[DFT-r2SCAN] ordered PdIn0.75Ga0.25 (space group P4/mmm): Ga 4s orbital occupancy per atom = 1.0, band center ε_4s − E_F of occupied Ga states = -7.53 eV, Ga 4p orbital occupancy per atom = 2.1, band center ε_4p − E_F of occupied Ga states = -4.10 eV
[r2SCAN+U] MnSb2O6 (space group C2/m): O 2p orbital occupancy per atom = 5.1, band center ε_2p − E_F of occupied O states = -4.67 eV
[DFT-r2SCAN] SrV2O4 (space group P21/c): calculated E_g^dir = 0.65 eV
[r2SCAN+rVV10] I-42d AgAlS2(101) on C2/m MgV2O6(001): work of separation per unit area = 0.77 J m⁻², shortest interatomic distance across the interface = 1.78 Å, interface dipole = 1.18 eV
[DFT-r2SCAN] Heusler Co2MnSb: magnitude of the Co spin magnetic moment with spin-orbit coupling = 1.29 μB, magnitude of the Mn spin magnetic moment with spin-orbit coupling = 3.60 μB, total spin moment M_spin with spin–orbit coupling (SOC) = 6.00 μB per formula unit
[r2SCAN+U] SrVSiO5 (space group C2/c): hull distance = 11 meV atom⁻¹, mass per unit volume = 4.31 g/cc
[DFT-HSE06] ZnTe (space group P63mc), Sb on Te's site, site 2b at 1/3 2/3 0.47: (0/-) charge transition level above the VBM = 0.37 eV, (0/-) charge transition level below the CBM = 1.95 eV
[r2SCAN+rVV10] ordered Hg0.5Zn0.5I (space group Cmme): hull distance = 101 meV atom⁻¹, energy of cohesion = 1.74 eV atom⁻¹, mass per unit volume = 5.88 g/cc, energy of formation including the spin-orbit interaction = -0.370 eV atom⁻¹
[DFT-r2SCAN] K2Li14Zr3O14 (space group Immm): c_V(298 K) = 0.898 J g⁻¹ K⁻¹
[DFT-r2SCAN] MnPt5 (space group C2/m): Mn 3d PDOS at E_F (states/eV/Mn atom) = 0.25, Pt 5d PDOS at E_F (states/eV/Pt atom) = 1.13
[DFT-r2SCAN] MgV2Se4 (space group C2/m): elastic modulus c46 = -3.9 GPa
[DFT-r2SCAN] Ta4CoC2 (space group Cmcm): logarithmic volume derivative of the magnetic moment = 3.64, B = 268 GPa
[DFT-r2SCAN] Sr2Pt4BiAs3 (space group P-4m2): Fermi-level density of states = 0.47 per eV per atom
[r2SCAN+rVV10] Ba6N3H2I (space group P-3m1): in-plane (ab) hole effective mass = 1.7 m_0, effective mass of holes in the c direction = 2.1 m_0
[r2SCAN with HSE06 band edges] KTaS5 (space group P21/c), N on S's site, site 4e at 0.11 0.73 0.74, in the growth that favours it most: formation energy at the VBM for charge state +1 = 2.30 eV, formation energy at the VBM for charge state 0 = 2.62 eV, formation energy at the VBM for charge state -1 = 3.72 eV
[HSE06+SOC] BaLa2O4 (space group Fd-3m), electrons: thermopower at room temperature for a doping level of 1e+18 cm⁻³ = -404 μV/K, thermopower at room temperature for a doping level of 1e+19 cm⁻³ = -213 μV/K, thermopower at room temperature for a doping level of 1e+20 cm⁻³ = -70 μV/K, thermopower at room temperature for a doping level of 1e+21 cm⁻³ = -40 μV/K